DFT results

Ba$_{2}$La$_{2}$NiO$_{12}$Te$_{2}$(10-17) [R-3], terminated by a half-occupied layer of O over O, from the bulk band edges by r²SCAN+U => CBM depth below vacuum 3.1 eV
CrO$_{6}$PdSb [P4$_{2}$nm] by PBEsol+DMFT at 600 K => minimum of the magnetic-ion character at the VBM and at the CBM (DMFT, 0 if gapless or if the gap is set by a wide band) 12 %